DFT results

- D022 VPt3 [I4/mmm, #139], opposite spins on successive (101) layers: TM (remark: doubtful: it includes the strain energy of another functional's geometry) relative energy vs. FM start 14.86 meV per V atom